DFT results

Calculations on TaOI2 in C2/m with r2SCAN+D3(BJ) yield a cell volume V (Z = 4) of 431.9 Å³.